When FeTe2 (Pa-3) (double counting: fixed, bands: r2scan, kelvin: 600) is calculated with r²SCAN+DMFT at 600 K with a fixed double counting, paramagnetic, the paramagnet's largest lasting local moment along one axis by DMFT is 0.00 μB and the largest instantaneous local moment along one axis by DMFT is 1.31 μB.